Calculated properties

r2SCAN+rVV10 gives C16H24O6 [P-1] a H–O nearest-neighbor distance of 1.01 Å, a C–H nearest-neighbor distance of 1.09 Å, a C–O nearest-neighbor distance of 1.24 Å and a nearest-neighbour C–C distance of 1.36 Å. r2SCAN+U predicts that monoclinic Ba2Cu5F14 [C2/c] has a Cu–F nearest-neighbor distance of 1.87 Å and a Ba–F nearest-neighbor distance of 2.63 Å. DFT-r2SCAN gives rhombohedral Au4HgP10 [R3m] a nearest-neighbour P–P distance of 2.18 Å, an Au–P nearest-neighbor distance of 2.39 Å and a Hg–P nearest-neighbor distance of 2.63 Å. DFT-r2SCAN predicts that monoclinic Ce2NiS4 [P2_1/m] has a Ni–S nearest-neighbor distance of 2.16 Å and a Ce–S nearest-neighbor distance of 2.79 Å. DFT-r2SCAN predicts that tetragonal Zr2TiPd [P4/mmm] has a Zr–Pd nearest-neighbor distance of 2.91 Å and a Zr–Ti nearest-neighbor distance of 2.95 Å. DFT-r2SCAN predicts that hexagonal Ca3RhN3 [P6_3/m] has a Rh–N nearest-neighbor distance of 1.90 Å and a Ca–N nearest-neighbor distance of 2.44 Å. DFT-r2SCAN predicts that orthorhombic Ca3Zn4Ga4 [Immm] has a Zn–Ga nearest-neighbor distance of 2.48 Å and a Ca–Ga nearest-neighbor distance of 3.14 Å. DFT-r2SCAN gives monoclinic Y8MgAg2 [C2/m] an Y–Ag nearest-neighbor distance of 2.83 Å and an Y–Mg nearest-neighbor distance of 3.17 Å.